crystal & symmetry & method & result \\
\hline
WPd3 & I4/mmm & TM & unit-cell volume 117.4 Å³; number of atoms in the cell 8; volume per atom 14.68 Å³ \\
hexagonal Ta$_{4}$Nb$_{3}$ & P6/mmm, #191 & DFT (r2SCAN) & conventional cell volume (7 atoms) 129.1 Å³ \\
orthorhombic InAlPSb & Pmm2, #25 & DFT (PBE) & volume of the unit cell 111.8 Å³; number of formula units Z 1 \\
trigonal ordered Al$_{4.5}$Ga$_{1.5}$N & P-3m1, #164 & SevenNet-l3i5 (machine-learned potential) & unit cell volume (14 atoms) 214.0 Å³; volume per atom 15.28 Å³ \\
monoclinic In$_{5}$AlP$_{6}$ & Pm, #6 & DFT (PBE) & volume of the conventional unit cell 304.9 Å³; number of atoms in the cell 12 \\
Co4Si3 & P21/m & DFT (r2SCAN) & unit-cell volume (28 atoms) 292.6 Å³ \\
tetragonal Sc$_{4}$ZrNi$_{5}$ & P4/mmm, #123 & DFT (r2SCAN) & unit cell volume 158.4 Å³; number of atoms in the cell 10 \\
monoclinic ZnPbO$_{3}$ & C2/m, #12 & MACE-MPA-0+D3(BJ) (machine-learned potential) & volume of the conventional unit cell (Z = 4) 277.3 Å³ \\